First-principles data

1. orthorhombic Dy2RuB6 (No. 55): r2SCAN electric field gradient (EFG) V_zz at ruthenium nuclei -3.14 ×10²¹ V/m², Ru quadrupolar asymmetry parameter η_Q 0.23, Ru quadrupolar coupling magnitude 34.9 MHz, highest nuclear quadrupole resonance frequency of ruthenium 10.4 MHz